DFT results

At the derived from AMSET without the carriers' screening of phonons (r²SCAN's bands fitted to HSE06's, with spin-orbit coupling), and from the phonons' Boltzmann equation (r²SCAN+rVV10) level, barium cerium sulfide (Ba₃CeS₇) [Imm2, orthorhombic] shows a zT_max (n-type, 300 K, calculated κ_lat) of 0.0087.